compound	space group	functional	rms displacement along one axis at 0 K (La) [Å]	rms displacement along one axis at 0 K (B) [Å]	rms displacement along one axis at 0 K (O) [Å]
LaB3O6	C2/c	DFT-r2SCAN	0.032	0.051	0.057